Formula	Symmetry	Functional	Remark	Result
YZrPt6	P4/mmm	Eliashberg theory (on r2SCAN's linear response, with PBEsol's spin-orbit correction)	-	γ (r2SCAN, with SOC correction if any) 9.97 mJ/(mol K²); superconducting transition temperature from anisotropic Eliashberg theory in r2SCAN, including any correction for spin-orbit coupling 0.0 K; EPC constant λ 0.18; superconducting T_c within the isotropic approximation to Eliashberg theory 0.0 K; r2SCAN λ⟨ω²⟩ with spin-orbit correction where applied 36 meV²; α²F-weighted log-average phonon energy from r2SCAN, including any correction for SOC 12.1 meV
Ca3Au4Sn2	C2/m	r²SCAN	-	46 component of the elastic stiffness tensor in Voigt notation -6.9 GPa
BaNb2V2O11	R-3m	r²SCAN	-	absolute value of eQV_zz/h at the niobium nucleus 10.6 MHz; max. NQR freq. (Nb) 1.77 MHz; EFG V_zz (V) 0.35 ×10²¹ V/m²; electric field gradient asymmetry η at the vanadium nucleus 0.00; absolute value of eQV_zz/h at the vanadium nucleus 0.443 MHz; max. NQR freq. (V) 0.095 MHz
Sc3BiN	Pm-3m	PBEsol	without LO-TO splitting	ω_max(Γ) 460 cm^-1
Li3Sr2USe6	C2/m	r2SCAN+rVV10	-	magnitude of m_s(U) with SOC 1.23 Bohr magnetons
Au2(SeO3)2(SeO4)	Cmc2_1	r2SCAN+rVV10	-	Au 5d electron count per atom (filled states) 8.8; occupied Au 5d band center relative to the valence band maximum -3.41 eV; Se 4p electron count per atom (filled states) 1.9; occupied Se 4p band center relative to the valence band maximum -5.07 eV; O 2p electron count per atom (filled states) 4.8; occupied O 2p band center relative to the valence band maximum -2.92 eV
YV2Ru2	I4/mmm	r²SCAN	-	Drude plasma energy ħΩ_p 3.04 eV; Fermi-surface rms average of v_F 2.98 ×10⁵ m/s; electrical resistivity times electron MFP 16.4 ×10⁻¹⁶ Ω m²; lowest free-carrier plasma energy 2.90 eV; plasma frequency along the direction where it is highest 3.11 eV; resistivity–mean free path product along the best axis 15.9 ×10⁻¹⁶ Ω m²
FrSbS2	C2/c	r2SCAN+rVV10	-	Sb–S nearest-neighbor distance 2.43 Å; Fr–S nearest-neighbor distance 3.58 Å